Calculated properties

FrRbI2 (No. 166) was studied in r2SCAN+rVV10, where its 4p orbital population per Rb atom (occupied states) equals 6.0, its centroid of the occupied Rb 4p PDOS (E_VBM = 0) equals -9.36 eV, its 5p orbital population per I atom (occupied states) equals 5.7 and its centroid of the occupied I 5p PDOS (E_VBM = 0) equals -0.37 eV.